Simulation summary

Ag3Hf on amorphous HfSiO4 | r²SCAN (remark: a learned potential made the glass) | vacuum work function of the separated metal slab: 3.865 eV | unrelaxed work of separation: 0.757 J m-2
ilmenite-type zinc metagermanate (R$\bar{3}$, rhombohedral), substitutional aluminum impurity at the germanium site (AlGe), growth conditions most conducive to defect formation | r²SCAN with HSE06 band edges (remark: further charges may be stable) | defect formation energy ΔH$_D$,q (q = 0, E$_F$ = E$_V$): 2.11 eV | defect formation energy ΔH$_D$,q (q = -1, E$_F$ = E$_V$): 3.13 eV
BeHg$_5$Te$_6$ (P3m1, trigonal) | PET-OMat-S (machine-learned potential) | shear modulus (VRH average): 13.32 GPa | E$_{Hill}$: 35.50 GPa | C$_{11}$: 51.20 GPa | C$_{12}$: 29.39 GPa | C$_{13}$: 21.99 GPa | C$_{33}$: 69.27 GPa
Li$_2$Ge$_4$O$_9$ (Pca2$_1$, orthorhombic) | r²SCAN | average electron effective mass: 0.43 m0
Ba$_2$Pd (P4$_2$/mnm, tetragonal) | r²SCAN | ρ$_{calc}$: 4.69 g cm⁻³ | E$_{hull}$ (compound itself excluded from the hull): -20 meV atom⁻¹ | cohesive energy (E$_{coh}$): 3.18 eV per atom | density of states at the Fermi level: 0.33 per eV per atom
GdPd$_2$Ag (P4/mmm, tetragonal) | r²SCAN | formation energy: -0.6 eV per atom
crystalline Nb3AlN4 on amorphous HfO2 with 7 O/nm² between them | r²SCAN with HSE06 band edges (remark: a learned potential made the glass; doubtful) | hole barrier height: 3.323 eV
Ge$_2$Sn$_4$SiC (Amm2, orthorhombic), uniaxially strained by -1.6% along [100] | PBEsol | lowest optical phonon frequency at Γ (imaginary shown as negative): 38.19 1/cm
HoAl$_3$ (Pm$\bar{3}$m, cubic), p-type carriers | HSE06 | thermoelectric power (TEP) at 300 K with doping of 1e+18 per cubic centimetre: 0 uV/K | thermoelectric power (TEP) at 300 K with doping of 1e+19 per cubic centimetre: 0 uV/K | thermoelectric power (TEP) at 300 K with doping of 1e+20 per cubic centimetre: 0 uV/K | thermoelectric power (TEP) at 300 K with doping of 1e+21 per cubic centimetre: 0 uV/K
Ra$_3$SrZn$_2$W$_2$O$_{12}$ (R3m, rhombohedral) | HSE06 | computed band gap: 4.5 eV
ZnMn$_2$SnO$_6$ (R3, rhombohedral) | r²SCAN | magnetic moment per atom: 0.8 μ_B/atom
Rb3GePSe7 (P-1) | HSE06 | computed band gap: 2.5 eV